DFT results

## InGeSe in R-3m, at 600 K
r²SCAN+rVV10 results
median group velocity v_g of the heat carriers in the most thermally resistive direction: 0.89 km s⁻¹
median heat-carrier lifetime in the least thermally conductive direction: 47 ps

## Sr2Zn2O2TeS in P3m1, at 300 K
DFT-r2SCAN results
median speed of heat-carrying phonons along the highest-κ direction: 1.5 km s⁻¹
median lifetime of heat-carrying phonons along the direction of highest thermal conductivity: 9.1 ps

## Ba4Bi3SbO12 in C2/m, CB electrons
HSE06 with spin–orbit coupling results
maximum PF/τ at 300 K with a Seebeck coefficient of at least 100 μV/K in magnitude: 7.4 ×10¹⁰ W/(m K² s)

## Cs2K2CdAs2 in R-3m
r²SCAN+rVV10 results
As 4s PDOS per atom integrated over occupied states: 1.8
occupied As 4s band center relative to the valence band maximum: -9.23 eV
As 4p PDOS per atom integrated over occupied states: 4.7
occupied As 4p band center relative to the valence band maximum: -0.83 eV

## CeTiF6 in Immm
DFT-HSE06 results
calculated bandgap energy: 3.09 eV

## Nb2VRu5 in Pbam
DFT-r2SCAN results
mean imaginary part of the interband dielectric function from 800 to 2500 nm: 46

## In7AlP8 in F-43m, antisite phosphorus on the aluminum sublattice (PAl)
r²SCAN+rVV10 with HSE06 band edges results
number of unpaired spins in charge state +2: 0.00
number of unpaired spins in charge state +1: 1
number of unpaired spins in charge state 0: 0.00
number of unpaired spins in charge state -1: 1

## Rb2LiCmBr6 in Fm-3m
r²SCAN+rVV10 results
E_hull: 37 meV atom⁻¹
cohesion energy: 3.61 eV atom⁻¹
ρ: 4.56 g/cm3
total magnetic moment: 7 μB per formula unit
formation enthalpy with spin-orbit coupling: -1.967 eV atom⁻¹